Calculations on Na2Ag2UTe4 (C2/m) with HSE yield a calculated direct band gap of 1.27 eV.
With r2SCAN+U, we obtain for Cl6InU (R-3, No. 148) an electric field gradient V_zz at In of 0.21 ×10²¹ V/m², a η_Q(In) of 0.05, a magnitude of C_Q(In) of 3.99 MHz, a highest NQR transition frequency for In of 0.664 MHz, an electric field gradient V_zz at Cl of 6.04 ×10²¹ V/m² and a η_Q(Cl) of 0.35.
With r²SCAN, we obtain for HfMgSc3 (P21/m, No. 11) a theoretical density of 4.73 g/cm3.
Calculations on Bi2O4Pd (P4/ncc, No. 130) with Boltzmann equation in r2SCAN yield an off-diagonal share of the lattice thermal conductivity at 300 K from r2SCAN Boltzmann transport of 5.00 %, a max/min LTC anisotropy at 300 K (DFT-r2SCAN + BTE) of 1.17, a κ_lat along the lowest-conductivity axis (T = 300 K, BTE, r²SCAN) of 4.85 W/mK, a r2SCAN BTE mode-averaged phonon linewidth normalized by frequency at 300 K of 2.20 % and an orientation-averaged phonon thermal conductivity at 300 K from r²SCAN Boltzmann transport calculations of 5.12 W/mK.